DFT results

We ran r2SCAN with HSE06 band edges on an Al-on-Sn substitution (Al_Sn) in tetragonal Cd2SnSiP4 [I-4] (at the chemical potential limit most favorable to the defect) and found that its energy of formation for net charge +1 with the electron chemical potential at the VBM is 1.05 eV, its energy of formation for net charge 0 with the electron chemical potential at the VBM is 1.07 eV and its energy of formation for net charge -1 with the electron chemical potential at the VBM is 1.10 eV.